Formula  Symmetry  Case  Functional  Remark  Result
zinc-blende GaAs  F-43m  B on Ga's site next to Be on Ga's site  r2SCAN  -  relative energy of the most stable configuration found at 5.67 Å separation (q = -1, closest pair set to zero) -0.05 eV
As3Mn2Ni5  Cmc21, no. 36  -  r2SCAN  -  3d-projected electron count per Mn site in the occupied bands 5.6; band center ε_3d − EF of occupied Mn states -3.24 eV; 3d-projected electron count per Ni site in the occupied bands 8.9; band center ε_3d − EF of occupied Ni states -2.19 eV; 4s-projected electron count per As site in the occupied bands 1.6; band center ε_4s − EF of occupied As states -12.77 eV
Cd3MgSe3Te  P3m1, no. 156  -  MACE-MPA-0 (machine-learned potential)  -  lowest optical-branch frequency at the BZ center (negative for an imaginary mode) 27.88 cm-1
AgNaO  I4/mmm, no. 139  at 300 K  r2SCAN  -  frequency at 50% cumulative lattice thermal conductivity for 100 nm grains 60 cm-1; frequency at 90% cumulative lattice thermal conductivity for 100 nm grains 241 cm-1
Cl4CuRb2  Cmce, no. 64  -  optB88-vdW  -  incompressibility 20 GPa
Al4Cu7Ga  P-1, no. 2  neutral Cu-site vacancy (VCu) (next to 5 Al, 6 Cu and 1 Ga), 24-atom cell  LDA  -  D(E) averaged from about 0.4 eV below to about 0.4 eV above EF 0.236 states/eV per atom
Ga2LaRh3  P6/mmm, no. 191  -  r2SCAN  -  centre wavenumber of the strongest Raman band 179 cm-1
In3Pt4Sc  I4/mmm, no. 139  -  r2SCAN  -  Vzz at the Sc nucleus 0.09 ×10²¹ V/m²; EFG asymmetry (Sc) 0.00; abs(CQ) for Sc 0.473 MHz; frequency of the uppermost Sc NQR line 0.101 MHz
Hg3Se5Zn2  Cm, no. 8  -  PET-OMat-S (machine-learned potential)  -  atomic volume 27.7 Å³ per atom
Cs2F4NpO2  C2/m, no. 12  -  r²SCAN+U  -  minimum neptunium–oxygen bond distance d_min 1.79 angstrom; minimum neptunium–fluorine bond distance d_min 2.19 angstrom; minimum cesium–fluorine bond distance d_min 3.07 angstrom
Na2Mg(SeO4)2·2H2O  P-1  -  r²SCAN with spin–orbit coupling  -  valence-band spin-splitting energy 0.00 meV; spin-splitting parameter α of the valence band 0.00 eV Å; spin-splitting energy ΔE (CB) 0.00 meV; conduction-band spin-splitting coefficient α 0.00 eV Å
NiS3SrTi  P21/m, no. 11  -  r2SCAN  -  3d-projected electron count per Ni site in the occupied bands 8.9; band center ε_3d − E_VBM of occupied Ni states -1.95 eV; 3d-projected electron count per Ti site in the occupied bands 2.7; band center ε_3d − E_VBM of occupied Ti states -3.19 eV; 3p-projected electron count per S site in the occupied bands 4.9; band center ε_3p − E_VBM of occupied S states -4.37 eV
Ba2ZnSb  Amm2  -  r²SCAN+rVV10  -  elastic tensor component C44 13.1 GPa; elastic tensor component C55 14.1 GPa; elastic tensor component C66 30.6 GPa
Ag3S8Sc3Ti  R-3m, no. 166  -  r²SCAN shifted to the HSE06 gap  -  refractive index n (λ → ∞) 2.82; high-frequency dielectric constant ε∞ 7.95; n(589 nm) 3.45; long-wavelength birefringence 0.118; Δn(589 nm) 0.161; optical absorption edge at 1 μm⁻¹ (direct transitions only) 1.80 eV
CdPb3Te4  C2/m, no. 12  -  TASK  -  reciprocal of the direction-averaged inverse hole effective mass 0.224 m0
Ba2F5O2V  P-1, no. 2  negative charge carriers (e⁻)  HSE06 with spin–orbit coupling  The electrons are so heavy that they may hop rather than move in bands, which the calculation assumes  Seebeck coefficient S at T = 900 K and doping concentration 1e+18 cm⁻³ -821 uV/K; Seebeck coefficient S at T = 900 K and doping concentration 1e+19 cm⁻³ -622 uV/K; Seebeck coefficient S at T = 900 K and doping concentration 1e+20 cm⁻³ -424 uV/K; Seebeck coefficient S at T = 900 K and doping concentration 1e+21 cm⁻³ -222 uV/K
MnO8Se2Sr  R-3, no. 148  -  r²SCAN+U  -  calculated energy gap 2.81 eV
Y2RhCu3  Fmmm  -  r2SCAN  -  unscreened Drude plasma energy 4.07 eV; smallest eigenvalue of the unscreened plasma frequency tensor 3.54 eV; lowest plasmon excitation energy 12.07 eV; negative of the ratio of the real to the imaginary part of the permittivity at 633 nm 0.18; absorptance averaged over the solar spectrum in the opaque limit 39 %; daylight transmittance of a 10 nm film 24 %
Al4BaO7  Pmn21, no. 31  N at the O position (NO), site 4b at 0.22 0.86 0.33, in the growth that favours it most  r²SCAN with HSE06 band edges  -  formation energy at the VBM for charge state +3 -1.65 eV; formation energy at the VBM for charge state +2 -0.48 eV; formation energy at the VBM for charge state 0 2.25 eV; formation energy at the VBM for charge state -1 4.74 eV
Cl4Cs2InTl  P2/m, no. 10  -  HSE06  -  calculated lowest direct bandgap 3.76 eV; calculated Eg^SOC 3.48 eV; calculated Eg^dir (with SOC) 3.66 eV
Br6In2NaNp  R3, no. 146  -  r²SCAN+U  -  magnetic moment on the neptunium atom 3.77 μ_B
TbFe4Al8  I4/mmm  -  r2SCAN  -  modulus of elasticity in shear 89 GPa; Young's modulus of elasticity 214 GPa
Pt2MnSi  Cmcm  -  r2SCAN  -  elastic tensor component C44 61.2 GPa; elastic tensor component C55 82.9 GPa; elastic tensor component C66 79.2 GPa
Cd2Cs2SSe2  C2/m, no. 12  -2% biaxial strain in the (100) plane  PBEsol  -  calculated energy gap 1.37 eV